DFT results

* MgHg₄Te₅ (space group I4̄m2): Boltzmann equation in the hybrid HSE06 mean width of the phonons, as a share of their frequency, in HSE06 at 300 K 4.8 %